Computed values

Formula; Symmetry; Method; Isochoric heat capacity (50 K) [J/(mol K)]; Isochoric heat capacity (100 K) [J/(mol K)]; Isochoric heat capacity (200 K) [J/(mol K)]; Isochoric heat capacity (298 K) [J/(mol K)]; Isochoric heat capacity (600 K) [J/(mol K)]; Isochoric heat capacity (1000 K) [J/(mol K)]
K2Mn3V2O8(CO3); #176; r2SCAN+U; 65; 175; 294; 352; 428; 454